First-principles data

FeSrCO2 (P4/mmm, no. 123) by GGA-PBE → unit cell volume 59.77 Å³, number of atoms in the cell 5, volume per atom 11.95 Å³
C15 Pt2Ce by BEEF-vdW → unit cell volume 483.6 Å³, number of formula units Z 8
Sn3IrLa (I4mm, no. 107) by N12 → unit cell volume (10 atoms) 244.3 Å³, volume per atom 24.43 Å³
Pd3GeSi2 (P4/mmm, no. 123) by GGA-PBEsol → unit cell volume 87.30 Å³, number of atoms in the cell 6
NbBaO3 (R-3m, no. 166) by SevenNet-l3i5 (machine-learned potential) → unit cell volume (hexagonal axes) 215.1 Å³, number of formula units Z 3
ZnSiO3 (R-3c, no. 167) by GGA-PBEsol → unit cell volume (hexagonal axes) 318.1 Å³, number of atoms in the cell 30
Hg3ZnMg2Sr2Si4 (Cm, no. 8) by r²SCAN → unit cell volume 529.4 Å³, number of formula units Z 2
AuAsS (Pca2_1, no. 29) by rev-vdW-DF2 → unit cell volume (Z = 4) 265.3 Å³, volume per atom 22.11 Å³